[r2SCAN+rVV10] La5Sn2OSe (P4/mmm): B = 63.6 GPa
[r2SCAN] La4IrO7 (C2/m): B = 118 GPa
[r2SCAN] Y4RhBi (P21/m): B = 51.6 GPa
[r2SCAN] Ni5Cu2Sn (I4/mmm): B = 177 GPa
[r2SCAN+U] Sr2MnNbO6 (I4/m): B = 156 GPa
[r2SCAN] Ni2Co3S8 (P63mc): B = 106 GPa
[r2SCAN] HfCoBC (P4/nmm): B = 251 GPa
[r2SCAN] GaTiVO6 (P42nm): B = 210 GPa
[r2SCAN] Rb2SbB3O8 (P21/c): B = 55.1 GPa
[r2SCAN] Y8ZnAl2 (C2/m): B = 46.1 GPa
[r2SCAN] Sr4Ag3Ge (Pmm2): B = 31.8 GPa
[r2SCAN] Sr6RuIr2O12 (C2/m): B = 147 GPa
[r2SCAN] Ag2SiS3 (C2/c): B = 37.6 GPa
[r2SCAN] InPO4·2H2O (P21/c): B = 54.5 GPa
[r2SCAN] wolframite-type scandium orthotantalate (P2/c): B = 189 GPa
[r2SCAN] La2AuZnSi2 (P-6m2): B = 84.7 GPa
[r2SCAN] V4Mo (R-3m): B = 187 GPa
[r2SCAN] Y2Sc4Sn3O2 (I4/mmm): B = 87.2 GPa
[r2SCAN] V4CP2 (P-62m): B = 219 GPa
[r2SCAN] Sr4PdZn (C2/c): B = 20.3 GPa
[r2SCAN] tetragonal strontium hafnium oxide (I4/mcm): B = 163 GPa
[r2SCAN] V3MoGa2C2 (P3m1): B = 190 GPa
[r2SCAN] Y6Al2O (Fm-3m): B = 65.0 GPa
[r2SCAN] CaLaZn (I4mm): B = 29.8 GPa
[r2SCAN] YBiSiO5 (Pbca): B = 119 GPa